Simulation summary

TaNb₂Al (space group P4/mmm) by DFT (PBEsol) -> unit cell volume 68.26 Å³, number of formula units Z 1, volume per atom 17.06 Å³
TaNbNi₂Si₂ (space group Pmn2₁) by PET-MAD-S 1.6 (machine-learned potential) -> unit cell volume 159.4 Å³, number of formula units Z 2